orthorhombic ZnNi2La2 in Immm, #71 | r²SCAN | computed band gap: 0.00 eV
Co3Ni2Ir4 in C2/m | r²SCAN | sizes of spin moments (with spin-orbit coupling, Co): 2.00 μB | sizes of spin moments (with spin-orbit coupling, Ni): 0.91 μB | sizes of spin moments (with spin-orbit coupling, Ir): 0.42 μB | net spin moment (with spin-orbit coupling): 9.04 μB per formula unit
Y2Rh2O7 in Fd-3m | r²SCAN | bulk modulus: 209 GPa
BaSrGa2Si2 in P63/mmc | r²SCAN | permittivity at 633 nm (ε1): 10 | permittivity at 633 nm (ε2): 8.4
rhombohedral Pb2CdCa4 in R-3m, #166 | GGA-PBEsol | lowest optical phonon at the zone centre (negative if imaginary): 52.51 cm⁻¹
Dy2ZnS4 in Pnma | r²SCAN | bulk modulus: 72 GPa
TiCrC2 in R-3m | r²SCAN | density: 5.45 g/cm³ | energy above competing phases: 67 meV/atom | cohesive energy: 6.27 eV/atom | states at Fermi level: 0.49 per eV per atom
cubic GaZnRhSc in F-43m, #216 | r²SCAN | interband ε2 (0.5 eV): 25 | interband ε2 (0.75 eV): 8.8 | interband ε2 (1 eV): 7.5 | interband ε2 (1.25 eV): 11 | interband ε2 (1.5 eV): 12 | interband ε2 (2 eV): 18